Computed values

InAlSe2 (P-1) by r²SCAN+rVV10 => principal component of the electric field gradient at the indium site 3.99 ×10²¹ V/m², In quadrupolar asymmetry parameter ηQ 0.87, In quadrupolar coupling magnitude 74.5 MHz, highest nuclear quadrupole resonance frequency of indium 11.6 MHz, principal component of the electric field gradient at the aluminum site 0.62 ×10²¹ V/m², Al quadrupolar asymmetry parameter ηQ 0.94
CuScAs2O7 (C2), holes by HSE06 + spin-orbit coupling => Seebeck coefficient S at T = 600 K and doping concentration 1e+18 cm⁻³ 795 μV/K, Seebeck coefficient S at T = 600 K and doping concentration 1e+19 cm⁻³ 596 μV/K, Seebeck coefficient S at T = 600 K and doping concentration 1e+20 cm⁻³ 398 μV/K, Seebeck coefficient S at T = 600 K and doping concentration 1e+21 cm⁻³ 197 μV/K
BaMg2(PO4)2 (R-3), (01-12) face, terminated by O over Mg, O and O, from the bulk band edges by r2SCAN => VBM depth below vacuum 6.60 eV
Mg2PdIn (P4/mmm) by r2SCAN => intensity reflection coefficient at 450 nm 66 %, intensity reflection coefficient at 550 nm 79 %, intensity reflection coefficient at 633 nm 82 %, intensity reflection coefficient at 650 nm 83 %